compound; symmetry; functional; result
LaFeCoAs₂; I4̄m2, tetragonal; r2SCAN; "mean atoms-in-molecules (AIM) charge on La 1.52 e; mean atoms-in-molecules (AIM) charge on Fe 0.39 e; mean atoms-in-molecules (AIM) charge on Co 0.12 e; mean atoms-in-molecules (AIM) charge on As -1.01 e"
BaPd₆In₆; Immm, orthorhombic; r2SCAN; "mean atoms-in-molecules (AIM) charge on Ba 1.15 e; mean atoms-in-molecules (AIM) charge on Pd -0.55 e; mean atoms-in-molecules (AIM) charge on In 0.36 e"
LiBaTe2; P4/nmm; r2SCAN+rVV10; "mean atoms-in-molecules (AIM) charge on Li 0.87 e; mean atoms-in-molecules (AIM) charge on Ba 1.37 e; mean atoms-in-molecules (AIM) charge on Te -1.12 e"
PdPt₃Au; C2/m, monoclinic; r2SCAN; "mean atoms-in-molecules (AIM) charge on Pd 0.14 e; mean atoms-in-molecules (AIM) charge on Pt -0.04 e; mean atoms-in-molecules (AIM) charge on Au 0.00 e"
ordered Ta₀.₅Nb₀.₅S₂; Pm, monoclinic; r2SCAN+rVV10; "mean atoms-in-molecules (AIM) charge on Ta 1.89 e; mean atoms-in-molecules (AIM) charge on Nb 1.71 e; mean atoms-in-molecules (AIM) charge on S -0.90 e"
K₃YPu₂Te₆; C2/m, monoclinic; r2SCAN+rVV10; "mean atoms-in-molecules (AIM) charge on K 0.79 e; mean atoms-in-molecules (AIM) charge on Y 1.88 e; mean atoms-in-molecules (AIM) charge on Pu 1.62 e; mean atoms-in-molecules (AIM) charge on Te -1.25 e"
ScZr₃Al₈; P3m1, trigonal; r2SCAN; "mean atoms-in-molecules (AIM) charge on Sc 1.37 e; mean atoms-in-molecules (AIM) charge on Zr 0.96 e; mean atoms-in-molecules (AIM) charge on Al -0.53 e"
ScNi₉Sn₂; P4/mmm, tetragonal; r2SCAN; "mean atoms-in-molecules (AIM) charge on Sc 1.51 e; mean atoms-in-molecules (AIM) charge on Ni -0.29 e; mean atoms-in-molecules (AIM) charge on Sn 0.57 e"
Mg₄PdPtSi₂; P6̄m2, hexagonal; r2SCAN; "mean atoms-in-molecules (AIM) charge on Mg 1.56 e; mean atoms-in-molecules (AIM) charge on Pd -2.48 e; mean atoms-in-molecules (AIM) charge on Pt -3.11 e; mean atoms-in-molecules (AIM) charge on Si -0.32 e"
LaTa7O19; P-6c2; r2SCAN; "mean atoms-in-molecules (AIM) charge on La 2.25 e; mean atoms-in-molecules (AIM) charge on Ta 3.07 e; mean atoms-in-molecules (AIM) charge on O -1.25 e"
La₂Cu₄ZnGe₃; P4̄m2, tetragonal; r2SCAN; "mean atoms-in-molecules (AIM) charge on La 1.54 e; mean atoms-in-molecules (AIM) charge on Cu -0.31 e; mean atoms-in-molecules (AIM) charge on Zn -0.03 e; mean atoms-in-molecules (AIM) charge on Ge -0.60 e"
Pb3O2I2; Pnma; r2SCAN+rVV10; "mean atoms-in-molecules (AIM) charge on Pb 1.22 e; mean atoms-in-molecules (AIM) charge on O -1.24 e; mean atoms-in-molecules (AIM) charge on I -0.60 e"
HfPdPtZn; I-4m2; r2SCAN; "mean atoms-in-molecules (AIM) charge on Hf 1.80 e; mean atoms-in-molecules (AIM) charge on Pd -0.68 e; mean atoms-in-molecules (AIM) charge on Pt -1.33 e; mean atoms-in-molecules (AIM) charge on Zn 0.21 e"
La₂YAl₂; P4/mbm, tetragonal; r2SCAN; "mean atoms-in-molecules (AIM) charge on La 1.10 e; mean atoms-in-molecules (AIM) charge on Y 0.90 e; mean atoms-in-molecules (AIM) charge on Al -1.55 e"
Mg₂NbPd₃Sb₃; Cc, monoclinic; r2SCAN; "mean atoms-in-molecules (AIM) charge on Mg 1.63 e; mean atoms-in-molecules (AIM) charge on Nb 1.34 e; mean atoms-in-molecules (AIM) charge on Pd -1.18 e; mean atoms-in-molecules (AIM) charge on Sb -0.35 e"
KAgCd₂Cl₆; C2/c, monoclinic; r2SCAN+rVV10; "mean atoms-in-molecules (AIM) charge on K 0.86 e; mean atoms-in-molecules (AIM) charge on Ag 0.59 e; mean atoms-in-molecules (AIM) charge on Cd 1.18 e; mean atoms-in-molecules (AIM) charge on Cl -0.64 e"
BaSr₂GeI₈; P2/m, monoclinic; r2SCAN+rVV10; "mean atoms-in-molecules (AIM) charge on Ba 1.52 e; mean atoms-in-molecules (AIM) charge on Sr 1.55 e; mean atoms-in-molecules (AIM) charge on Ge 0.82 e; mean atoms-in-molecules (AIM) charge on I -0.68 e"
Ta4AlC2P; P-6m2; r2SCAN; "mean atoms-in-molecules (AIM) charge on Ta 1.38 e; mean atoms-in-molecules (AIM) charge on Al -0.17 e; mean atoms-in-molecules (AIM) charge on C -2.00 e; mean atoms-in-molecules (AIM) charge on P -1.34 e"
Mg₂PdBi; P4/mmm, tetragonal; r2SCAN; "mean atoms-in-molecules (AIM) charge on Mg 1.53 e; mean atoms-in-molecules (AIM) charge on Pd -2.16 e; mean atoms-in-molecules (AIM) charge on Bi -0.91 e"
CaPdIrO₆; P3̄1c, trigonal; r2SCAN; "mean atoms-in-molecules (AIM) charge on Ca 1.67 e; mean atoms-in-molecules (AIM) charge on Pd 1.54 e; mean atoms-in-molecules (AIM) charge on Ir 2.27 e; mean atoms-in-molecules (AIM) charge on O -0.91 e"
Y₄Rh₇Ge₆; Im3̄m, cubic; r2SCAN; "mean atoms-in-molecules (AIM) charge on Y 1.77 e; mean atoms-in-molecules (AIM) charge on Rh -0.78 e; mean atoms-in-molecules (AIM) charge on Ge -0.27 e"
Sr₂Zn₃InSn₄; P4̄m2, tetragonal; r2SCAN; "mean atoms-in-molecules (AIM) charge on Sr 1.42 e; mean atoms-in-molecules (AIM) charge on Zn -0.12 e; mean atoms-in-molecules (AIM) charge on In 0.01 e; mean atoms-in-molecules (AIM) charge on Sn -0.62 e"
TbNiGa; Pnma, orthorhombic; r2SCAN; "mean atoms-in-molecules (AIM) charge on Tb 1.46 e; mean atoms-in-molecules (AIM) charge on Ni -0.94 e; mean atoms-in-molecules (AIM) charge on Ga -0.52 e"
KH; Fm-3m; r2SCAN; "mean atoms-in-molecules (AIM) charge on K 0.78 e; mean atoms-in-molecules (AIM) charge on H -0.78 e"
Sn₄OF₆; P2₁2₁2₁, orthorhombic; r2SCAN; "mean atoms-in-molecules (AIM) charge on Sn 1.53 e; mean atoms-in-molecules (AIM) charge on O -1.30 e; mean atoms-in-molecules (AIM) charge on F -0.80 e"
La2NpO6; C2/m; r2SCAN+U; "mean atoms-in-molecules (AIM) charge on La 2.15 e; mean atoms-in-molecules (AIM) charge on Np 2.85 e; mean atoms-in-molecules (AIM) charge on O -1.19 e"
Cs2Pt; P63/mmc; r2SCAN; "mean atoms-in-molecules (AIM) charge on Cs 0.68 e; mean atoms-in-molecules (AIM) charge on Pt -1.36 e"
BaRuIn₂Ga; P4/mmm, tetragonal; r2SCAN; "mean atoms-in-molecules (AIM) charge on Ba 1.11 e; mean atoms-in-molecules (AIM) charge on Ru -1.00 e; mean atoms-in-molecules (AIM) charge on In -0.03 e; mean atoms-in-molecules (AIM) charge on Ga -0.04 e"
K₃CuNi₂F₉; C2/m, monoclinic; r2SCAN+U; "mean atoms-in-molecules (AIM) charge on K 0.90 e; mean atoms-in-molecules (AIM) charge on Cu 1.45 e; mean atoms-in-molecules (AIM) charge on Ni 1.49 e; mean atoms-in-molecules (AIM) charge on F -0.79 e"
CuMnS₂; P4̄m2, tetragonal; r2SCAN; "mean atoms-in-molecules (AIM) charge on Cu 0.63 e; mean atoms-in-molecules (AIM) charge on Mn 1.25 e; mean atoms-in-molecules (AIM) charge on S -0.94 e"
BiPaO₄; I4₁/amd, tetragonal; r2SCAN; "mean atoms-in-molecules (AIM) charge on Bi 2.07 e; mean atoms-in-molecules (AIM) charge on Pa 2.97 e; mean atoms-in-molecules (AIM) charge on O -1.26 e"
ZrMn₄Si₂; P4₂/mnm, tetragonal; r2SCAN; "mean atoms-in-molecules (AIM) charge on Zr 1.60 e; mean atoms-in-molecules (AIM) charge on Mn 0.14 e; mean atoms-in-molecules (AIM) charge on Si -1.08 e"